DFT results

* Cl₄STl₆ (space group #128), (101) surface, top layer Cl, then Tl, from the bulk band edges: HSE surface EA 3.0 eV
* HgNaSe (space group #12), (010) surface, 5.4 Å thin film: r²SCAN surface EA 2.8 eV
* AcIPt, Br_I in a sheet, with 25% bromine: r²SCAN (remark: doubtful) EA 3.9 eV
* BaMnPr₂S₅ (space group #140), (102) surface, top layer Pr, then S, from the bulk band edges: r²SCAN (remark: 4f levels left out) surface EA 3.5 eV
* CuOScSe (space group #129), (102) surface, top layer CuO, then Se, from the bulk band edges: HSE surface EA 3.0 eV
* C₈H₂Mn₂O₆ (space group #148), (11-20) surface, top layer Mn, then O, from the bulk band edges: HSE surface EA 2.8 eV
* BCsNa₂O₃ (space group #59), (110) surface, top layer half a plane of Cs, then Na, from the bulk band edges: r²SCAN surface EA -1.4 eV
* Bi₂S₂Se (space group #71), (100) surface, 12.2 Å thin film: r²SCAN surface EA 3.8 eV
* LaTaN2O (space group P21/m), (010) surface, 7.8 Å film: HSE surface EA 1.4 eV
* CaCu₂GeSe₄ (space group #121), (100) surface, 12.2 Å thin film: GGA-PBEsol surface EA 3.9 eV
* cadmium chloride (CdCl₂), free-standing 2D crystal: r²SCAN EA 3.7 eV
* MnO₆Se₂Sr (space group #14), (011) surface, top layer O, then Mn, from the bulk band edges: r2SCAN+U surface EA 1.9 eV
* H₂S₂Sr, free-standing 2D crystal, two monolayers stacked with a 180° twist, hydrogen above sulfur: HSE06+D3 EA 1.1 eV
* TiTa3O6 (space group R-3), (10-11) surface, ending in O over O and Ta, from the bulk band edges: r2SCAN+U surface EA 3.7 eV
* Sm(NH2SO3)3·2H2O (space group P-1), (01-1) surface, ending in O (out of HO) over H, H (out of HO) and O, from the bulk band edges: r2SCAN+rVV10 (remark: 4f levels left out) surface EA 1.9 eV
* LuRbS₂ (space group #166), (10-14) surface, top layer S, then RbLu, from the bulk band edges: HSE surface EA 1.9 eV
* AgAsO₆Se (space group #149), (10-10) surface, top layer Se, then 2 O, from the bulk band edges: HSE surface EA 5.4 eV
* BaCuLaS₃ (space group #11), (010) surface, 8.1 Å thin film: AM05 surface EA 2.3 eV
* lead zirconate (PbZrO₃) (space group #38), (100) surface, top layer ZrO₂, then PbO, from the bulk band edges: r²SCAN surface EA 1.7 eV
* BaMgSi (space group #62), (101) surface, top layer Ba, then BaSi, from the bulk band edges: HSE surface EA 1.9 eV
* danburite (B₂CaO₈Si₂), (100) surface, top layer O, then 2 B, 2 O and 2 O, from the bulk band edges: HSE surface EA 0.5 eV
* Al₂As₄In₃P (space group #44), (100) surface, 6.2 Å thin film: GGA-PBEsol surface EA 4.9 eV
* AgCuAl2Se4 (space group I-42m), (102) surface, ending in Se over AgCuAl2Se2, from the bulk band edges: HSE surface EA 4.1 eV
* SnTe₄Zr (space group #74), (110) surface, 14.0 Å thin film: r2SCAN+SOC surface EA 5.4 eV